DFT results

Ag₃Sn in which lead replaces 1 of 6 tin atoms by r2SCAN -> volume change on forming from the elements -4.92 %, heat of formation 0.000708 eV/atom, energy above competing phases 0.011 eV/atom